With r²SCAN+rVV10, we obtain for In2AsTe [P4/mmm] a volume of the unit cell (4 atoms) of 104.0 Å³ and a volume per atom of 26.01 Å³.

With HSE03, we obtain for Rb₃CuI₂ [Immm, No. 71] a unit cell volume of 607.6 Å³ and a number of atoms in the cell of 12.

With LDA, we obtain for AgCu₂Ga [P6̄m2, No. 187] a unit cell volume (4 atoms) of 52.83 Å³ and a volume per atom of 13.21 Å³.

Calculations on NpPt [Cmcm, No. 63] with PET-OMat-S (machine-learned potential) yield a volume of the unit cell (8 atoms) of 180.5 Å³ and a volume per atom of 22.57 Å³.

Calculations on InSb (indium monoantimonide) [Cmcm, No. 63] with GGA-PBEsol yield a unit-cell volume (24 atoms) of 648.7 Å³ and a volume per atom of 27.03 Å³.

Calculations on Ga₄NP₂As [Pmm2, No. 25] with GFN1-xTB (tight binding) yield a volume of the unit cell (Z = 1) of 161.4 Å³ and a volume per atom of 20.18 Å³.

With mBEEF, we obtain for YRuSn3 [I4mm] a volume of the conventional unit cell of 238.8 Å³, a number of formula units Z of 2 and a volume per atom of 23.88 Å³.

Calculations on SrCeGd₁₁Cu₃O₂₄ [P1, No. 1] with r²SCAN yield a unit cell volume of 554.8 Å³ and a number of formula units Z of 1.

With vdW-DF-cx, we obtain for Na₃AgO₂ [Ibam, No. 72] a cell volume V of 360.9 Å³ and a number of formula units Z of 4.

With r²SCAN+rVV10, we obtain for Cd₂RuCl₆ [Pnnm, No. 58] a volume of the conventional unit cell (Z = 2) of 399.6 Å³ and a volume per atom of 22.20 Å³.

With PBE+D3(BJ), we obtain for WGe₂ (tungsten digermanide) [I4/mmm, No. 139] a cell volume V of 89.82 Å³ and a number of atoms in the cell of 6.

Calculations on TiCo₂Al₂ [I4/mmm, No. 139] with r²SCAN yield a conventional cell volume (Z = 2) of 133.6 Å³.

Calculations on In₃GaSb₄ [Cm, No. 8] with GGA-PBE yield a cell volume V of 557.7 Å³ and a number of formula units Z of 2.

With BEEF-vdW, we obtain for Sr2BaBN3 [P4/mmm] a unit cell volume of 137.4 Å³ and a number of atoms in the cell of 7.

With r²SCAN+U, we obtain for U₂CmO₆ [Cc, No. 9] a volume of the unit cell of 490.7 Å³ and a number of atoms in the cell of 36.

Calculations on φ-AgIn₂ with GGA-PBEsol yield a unit-cell volume (Z = 4) of 259.3 Å³ and a volume per atom of 21.61 Å³.